Computed values

LuAu2(001) surface [I4/mmm] by r2SCAN+rVV10 => work function φ 4.80 eV
ZrHfCN [P4/mmm], on the lattice of TiHfCN by PBEsol => mean NN distance 2.201 Å, average distance from the Zr site to its 6 nearest neighbors 2.208 Å
TlI-type tin monosulfide by rev-vdW-DF2 => lowest Γ-point phonon frequency excluding acoustic modes (imaginary reported as negative) -72.23 cm⁻¹
cubic rhenium trioxide, P = 20 GPa by r2SCAN => lowest Γ-point phonon frequency excluding acoustic modes (imaginary reported as negative) 361.8 cm⁻¹
cubic boron nitride, uniaxial strain ∥ [110]: -1.2% by PBEsol => hole effective mass mh* harmonically averaged over directions 0.541 m_e, E_strained − E_unstrained 2.745 meV/atom, axial stress under uniaxial loading (tensile positive) -11.28 GPa
Zr3Nb2GaAl3 [P6_3/mcm] by PBEsol => V/N 18.1 Å3/atom
potassium hexafluororhenate(IV) (K2ReF6) [P-3m1] by r2SCAN => enthalpy of formation -2.77 eV per atom
V3Ge [Pm-3n], on the lattice of V3Sn by PBE => mean density of states in a window of roughly ±0.2 eV centred on EF 1.523 states/eV per atom
MoTc2Ge [Fm-3m] by r2SCAN => room-temperature resistivity 43.3 uOhm cm
potassium hexachloromolybdate(IV) (K2MoCl6) [I4/m] by r2SCAN+U+rVV10 => mass density 2.75 g/cm3, E_compound − E_competing phases -47 meV/atom
Al2(HPO4)(H2PO4)(PO4) [P1] by r2SCAN => enthalpy of formation -2.35 eV per atom
PtAg2 [P-3m1], on the lattice of PtCu2 by PBEsol => mean density of states in a window of roughly ±0.2 eV centred on EF 0.285 states/eV per atom, Fermi-surface average of vF 10.65 10⁵ m/s, orientationally averaged unscreened plasma frequency 8.225 eV, bare in-plane plasma frequency ωp,ab 8.560 eV, c-axis Drude plasma frequency 7.509 eV, direction-averaged resistivity scaling figure of merit (ρ0λ) 7.905 10⁻¹⁶ Ω m²
NaLi3SiO4 [I4/m] by r2SCAN => enthalpy of formation -2.50 eV per atom
SrCdZnP2 [P21/m] by r2SCAN => r2SCAN high-frequency relative permittivity 9.62
LiBaGaP2 [I-4m2], uniaxial strain ∥ [001]: -1% by GLLB-SC => electron effective mass m* 0.36 m_e
Mn7Cl12 [R-3m] by r2SCAN+U+rVV10 (remark: the magnetic order is undecided) => magnetization M 0.79 μ_B/atom
ordered CaGa0.5Al0.5Si [P-6m2] by r2SCAN+rVV10 => enthalpy of formation -0.49 eV per atom
NaGeBr3 [R3c] by PBEsol => V/N 29.8 Å3/atom
SrCu2Sn2 [I4/mmm] by r2SCAN => mass density 6.77 g/cm3, crystal binding energy relative to isolated atoms 3.49 eV per atom, D(EF) 0.38 per eV per atom
CaRuSi3 [I4mm], no spin by r2SCAN => mass density 4.37 g/cm3, crystal binding energy relative to isolated atoms 4.97 eV per atom, D(EF) 0.39 per eV per atom
Al2GaN3 [I4/mmm] by r2SCAN => mass density 5.309 g/cm3, mean NN distance 2.021 Å, unit-cell parameter a 2.901 Å, cell parameter along the c axis 12.32 Å, average distance from the Al site to its 6 nearest neighbors 2.046 Å
CsNb2O5(OH) [Cc] by r2SCAN => calculated bandgap 3.75 eV
Na3VO2(HIO6)·5H2O [P-1] by HSE06 => calculated lowest direct bandgap 4.57 eV
Cu3Au-type ScPt3 by r2SCAN => modulus of elasticity in shear 97 GPa, elastic modulus 254 GPa
Cs2RbCoF6 [Fm-3m], species: F2, start: crystal by r2SCAN => energy cost of F2 loss 6.22 eV per molecule, mass of F2 liberated in step 1 per unit mass of starting material 3.6 %
LiCaHg [Pnma] by r2SCAN, from the optical spectrum => ωp,intra 4.29 eV
marcasite-type osmium ditelluride by r2SCAN => fraction of bulk lattice thermal conductivity retained at a grain size of 50 nm at 300 K (r2SCAN) 36 %
NaLiO6 [I-42d] by r2SCAN => V/N 12.1 Å3/atom
cobalt aluminide (CoAl) [R-3m] by r2SCAN => mean density of states in a window of roughly ±0.2 eV centred on EF 0.774 states/eV per atom, Fermi-surface average of vF 3.265 10⁵ m/s, spin polarization P close to the Fermi level -63.32 %, largest local spin magnetic moment μ_spin 1.152 μB
NiAlF6 [R-3] by r2SCAN+U => mass density 3.80 g/cm3, E_compound − E_competing phases 41 meV/atom
CsAlF4 [P4/nbm] by PBE => mass density 3.02 g/cm3, E_compound − E_competing phases 27 meV/atom, crystal binding energy relative to isolated atoms 4.78 eV per atom
Zr2PtGa2 [P4/mbm] by r2SCAN => V/N 17.8 Å3/atom